Computed values

Boltzmann equation in r2SCAN+U gives FeO₂Zn (P-4m2) (temperature: 300) (remark: without scattering by spins) an average lattice thermal conductivity at room temperature from the Boltzmann transport equation with r2SCAN+U of 9.39 W/(m·K), a κ_lat along the lowest-conductivity axis (T = 300 K, BTE, r²SCAN+U) of 7.01 W/(m·K) and a κL,max/κL,min at room temperature from the r²SCAN+U phonon BTE of 1.51. r2SCAN+rVV10 shifted to the HSE06 gap predicts that C₁₀H₁₂Br₆N₄O (Fdd2) has an a-axis refractive index at 589 nm of 1.71, an index of refraction along b at a wavelength of 589 nm of 2.01 and a c-axis refractive index at 589 nm of 1.84. r2SCAN + SOC predicts that electrons in Sr2ScAlO5 (Ima2) has a thermoelectric power (TEP) at 900 K with doping of 1e+18 per cubic centimetre of -563 uV/K, a thermoelectric power (TEP) at 900 K with doping of 1e+19 per cubic centimetre of -366 uV/K, a thermoelectric power (TEP) at 900 K with doping of 1e+20 per cubic centimetre of -181 uV/K and a thermoelectric power (TEP) at 900 K with doping of 1e+21 per cubic centimetre of -58 uV/K. DFT (PBEsol) predicts that O₂Sn (Ama2) (remark: without LO-TO splitting) has a highest Γ-point phonon frequency of 810 1/cm. Experimentally, O2Sn (rutile, P42/mnm) has a highest zone-centre phonon of 776 cm⁻¹ (B2g Raman).